formula  space group  functional  result
hexagonal In3HgPt2Y3  P-62m  DFT (r2SCAN)  volume of the unit cell 202.9 Å³; number of atoms in the cell 9; volume per atom 22.54 Å³
Zr4Sc2C3  C2/m  BEEF-vdW  volume of the unit cell (18 atoms) 311.5 Å³
tetragonal W2TaMo  P4/mmm  PET-OMat-S (machine-learned potential)  volume of the unit cell 66.06 Å³; number of atoms in the cell 4
monoclinic ZrY2  C2/m  DFT (r2SCAN)  volume of the unit cell 354.6 Å³; number of formula units Z 4
trigonal discandium carbide (Sc2C)  P-3m1  DFT (PBE)  volume of the unit cell (Z = 1) 54.04 Å³
tetragonal TiNbN  P4/nmm  DFT (PBEsol)  volume of the unit cell 76.28 Å³; number of atoms in the cell 6
orthorhombic silver(II) fluoride (AgF2)  Pna21  DFT (r2SCAN)  volume of the unit cell (Z = 4) 169.6 Å³
monoclinic C2H12BI3N2  P21/m  r2SCAN+rVV10  volume of the unit cell (Z = 2) 537.6 Å³
trigonal ZnHgS2  P3m1  Stillinger-Weber (force field)  volume of the unit cell 267.8 Å³; number of formula units Z 3
hexagonal Co3Pd3GeSi2  P-6  DFT (PBEsol)  volume of the unit cell 112.8 Å³; number of formula units Z 1; volume per atom 12.54 Å³
monoclinic SnZrGe3SiN8  Pm  optB88-vdW  volume of the unit cell (14 atoms) 193.0 Å³
trigonal DyCaKCl6  P-31c  r2SCAN+rVV10  volume of the unit cell 547.0 Å³; number of formula units Z 2